Calculated properties

Calculations on electrons in orthorhombic barium metaniobate (space group C2221) with HSE06 + SOC yield a S (300 K, doping 1e+18 cm⁻³) of -688 uV/K, a S (300 K, doping 1e+19 cm⁻³) of -489 uV/K, a S (300 K, doping 1e+20 cm⁻³) of -292 uV/K and a S (300 K, doping 1e+21 cm⁻³) of -100 uV/K.

Calculations on electrons in tetragonal SnGe2Si (space group I-42d) with HSE06 + SOC yield a S (300 K, doping 1e+18 cm⁻³) of -487 uV/K, a S (300 K, doping 1e+19 cm⁻³) of -293 uV/K, a S (300 K, doping 1e+20 cm⁻³) of -124 uV/K and a S (300 K, doping 1e+21 cm⁻³) of -42 uV/K.